formula & functional & energy relative to the starting structure [eV] \\
\hline
Si: silicon with 1 O and 2 H added, and 1 Si removed, structure 646e57 & PBEsol & -0.12 \\